Compound & Space group & Case & Theory & Remark & Result \\
\hline
CuBeGaSe3 & Cm & Cu on Ga's site & r2SCAN with HSE06 band edges & further charges may be stable & unpaired electrons (charge -1) 1; unpaired electrons (charge -2) 0.00 \\
Ba$_{2}$AmIrO$_{6}$ & No. 225 & - & DFT-HSE06 & - & calculated gap of one spin 4.65 eV \\
LaMg$_{3}$Bi$_{3}$ & No. 148 & - & r2SCAN+rVV10 & - & shear modulus 23.9 GPa; Young's modulus 59.0 GPa; Poisson ratio 0.23; density 6.18 g/cm³; hydrostatic bulk modulus 36.9 GPa; universal anisotropy index 0.25 \\
SrWMnP2 & I-4m2 & - & DFT-r2SCAN & - & states at Fermi level with spin-orbit coupling 0.55 per eV per atom \\
ordered MoTa$_{1.5}$Nb$_{0.5}$AlC$_{3}$ & No. 6 & - & DFT-PBEsol & - & density of states within about 0.4 eV of the Fermi level 0.365 states/eV per atom; energy of mixing from MoNb2AlC3 and MoTa2AlC3 in the R3m structure -4.903 meV/atom \\
MnS & No. 194 & - & DFT-HSE06 & - & calculated least direct gap 2.98 eV \\
KZnAs & No. 194 & conduction electrons & HSE06+SOC & - & highest power factor over relaxation time (with a coefficient of at least 100 microvolt per K, 600 K) 4.1 ×10¹⁰ W/(m K² s) \\
HfMnFe & No. 74 & - & DFT-r2SCAN & - & quadrupole coupling size (Mn) 26.6 MHz; highest NQR line (Mn) 7.98 MHz; field gradient Vzz (Fe) -3.69 ×10²¹ V/m²; field gradient's asymmetry (Fe) 0.24 \\